Simulation summary

Crystal	Space group	System	Theory	Linear thermal expansivity α averaged over 300–800 K in molecular dynamics with a DFT-corrected ML force field [ppm/K]
Cs3AgZnGaSb3	P-6	temperature: 800	PET-MAD corrected by r²SCAN+rVV10, by classical dynamics	20.3